Calculated properties

We ran LDA on SiGe (space group #160) and found that its unit cell volume (hexagonal axes) is 494.8 Å³, its number of formula units Z is 12 and its volume per atom is 20.61 Å³. We ran r²SCAN on rocksalt dysprosium monoarsenide and found that its unit cell volume (8 atoms) is 195.4 Å³ and its volume per atom is 24.42 Å³. When BiSeBr (space group P3m1) is calculated with LDA, the unit cell volume (Z = 1) is 88.07 Å³ and the volume per atom is 29.36 Å³. We ran r²SCAN on Zn6Sb3As (space group #166) and found that its unit cell volume (hexagonal axes) is 703.7 Å³, its number of formula units Z is 3 and its volume per atom is 23.46 Å³. We ran PBE on MgPtAs2 (space group #160) and found that its unit cell volume (hexagonal axes) is 295.2 Å³ and its number of atoms in the cell is 12. We ran PBEsol on ordered BeIn2Si0.5Ge0.5N4 (space group #38) and found that its unit cell volume (32 atoms) is 380.6 Å³. When NbAl (space group I41/amd) is calculated with PET-OMat-S (machine-learned potential), the unit cell volume (16 atoms) is 275.4 Å³. We ran PBE on CsPbI2Br perovskite (space group P4/mmm) and found that its unit cell volume is 246.1 Å³, its number of formula units Z is 1 and its volume per atom is 49.22 Å³. When LiAlS2 (space group R3m) is calculated with PBEsol, the unit cell volume (hexagonal axes, 12 atoms) is 233.5 Å³. When LiMnF3 (space group #182) is calculated with r²SCAN+U, the unit cell volume is 108.3 Å³ and the number of formula units Z is 2. We ran r²SCAN on MnNi7As2 (space group #139) and found that its unit cell volume is 248.2 Å³, its number of atoms in the cell is 20 and its volume per atom is 12.41 Å³. When Ruddlesden-Popper barium orthoplumbate is calculated with r²SCAN+rVV10, the unit cell volume is 246.1 Å³ and the number of atoms in the cell is 14. We ran r²SCAN on Li4Mg2GeSi3Te4S8 (space group #1) and found that its unit cell volume is 539.9 Å³ and its number of formula units Z is 1. We ran PBEsol on MgHgPb2As4 (space group #82) and found that its unit cell volume is 469.9 Å³ and its number of formula units Z is 2. We ran PBEsol on Mg2Zn6Se3STe4 (space group Fmm2) and found that its unit cell volume is 1639 Å³ and its number of formula units Z is 4. When TaCoAs2 (space group #194) is calculated with r²SCAN+rVV10, the unit cell volume (8 atoms) is 122.5 Å³ and the volume per atom is 15.31 Å³. We ran r²SCAN on NaInP (space group #12) and found that its unit cell volume is 302.3 Å³ and its number of formula units Z is 4. We ran r²SCAN on ordered RuGa0.5Al0.5 (space group #225) and found that its unit cell volume (16 atoms) is 213.8 Å³. When BaCdS2O8 (space group #148) is calculated with MACE-MPA-0 (machine-learned potential), the unit cell volume (hexagonal axes) is 513.3 Å³ and the number of formula units Z is 3. When PbCdSn2Te4 (space group P2/m) is calculated with PET-OMat-S (machine-learned potential), the unit cell volume is 260.4 Å³ and the number of formula units Z is 1. When L21 TiCo2Sn is calculated with PET-OMat-S (machine-learned potential), the unit cell volume (16 atoms) is 225.3 Å³. When BiMn2O5 (space group #55) is calculated with HSE06+D3, the unit cell volume is 362.2 Å³ and the number of formula units Z is 4. When CsTlPdS2 (space group Cm) is calculated with HSE06, the unit cell volume is 284.5 Å³ and the number of formula units Z is 2. When SbGaSeTe2 (space group R3m) is calculated with LDA, the unit cell volume (hexagonal axes, 15 atoms) is 395.2 Å³. When Ta2WRe (space group Fm-3m) is calculated with revTPSS, the unit cell volume is 258.9 Å³ and the number of formula units Z is 4. We ran PBE+D3(BJ) on ordered InSe0.5S0.5 (space group #186) and found that its unit cell volume (8 atoms) is 223.4 Å³. When Heusler Ni2TiGa is calculated with optB86b-vdW, the unit cell volume is 200.2 Å³ and the number of atoms in the cell is 16. We ran r²SCAN+U on Sr3Pb2Mn5O15 (space group R-3m) and found that its unit cell volume (hexagonal axes, 75 atoms) is 876.0 Å³ and its volume per atom is 11.68 Å³. When AlZrCN (space group #160) is calculated with PBEsol, the unit cell volume (hexagonal axes, 12 atoms) is 130.0 Å³. When Cd7S6Se (space group #160) is calculated with Stillinger-Weber (force field), the unit cell volume (hexagonal axes, 42 atoms) is 1060 Å³. When TiMoP4 (space group #8) is calculated with r²SCAN, the unit cell volume (12 atoms) is 180.2 Å³ and the volume per atom is 15.02 Å³. When ordered In0.75Ga0.25As0.75Sb0.25 (space group #6) is calculated with PET-OMat-S (machine-learned potential), the unit cell volume is 238.7 Å³ and the number of atoms in the cell is 8.